Simulation summary

Formula & Symmetry & Theory & Result \\
\hline
rock salt hafnium carbide & Fm-3m & LDA & unit-cell volume 95.60 Å³; number of formula units Z 4 \\
A15 trimolybdenum silicide & Pm-3n & PBEsol & unit-cell volume (Z = 2) 115.2 Å³ \\
Lu$_2$OSe$_2$ & P2$_1$/c & r²SCAN+rVV10 & unit-cell volume (Z = 4) 393.4 Å³ \\
Pb3Bi2S6 & Cmcm & PBE+D3 & unit-cell volume 1126 Å³; number of atoms in the cell 44 \\
Y$_2$Mo$_4$O$_{15}$ (yttrium molybdenum oxide) & P2$_1$/c & LAK & unit-cell volume 678.3 Å³; number of formula units Z 2 \\
CsCoRe2O8 & C2/m & r²SCAN+U & unit-cell volume 458.9 Å³; number of formula units Z 2 \\
SrZnAl$_2$S$_5$ (strontium zinc aluminum sulfide) & P2$_1$ & r2SCAN & unit-cell volume (72 atoms) 1749 Å³ \\
KInP2S7 & C2 & MACE-MPA-0 (machine-learned potential) & unit-cell volume 582.7 Å³; number of formula units Z 2; volume per atom 26.49 Å³ \\
Pd$_{13}$Tl$_3$ intermetallic & Amm2 & r2SCAN & unit-cell volume (Z = 2) 518.1 Å³ \\
beta-NiMn & - & LDA & unit-cell volume 22.60 Å³; number of atoms in the cell 2 \\
Ba$_2$V$_2$AgO$_6$ (barium vanadium silver oxide) & I4/mmm & PBE+U & unit-cell volume (Z = 2) 365.2 Å³ \\
L12 TiNi$_3$ & Pm-3m & GAM & unit-cell volume 47.23 Å³; number of atoms in the cell 4; volume per atom 11.81 Å³ \\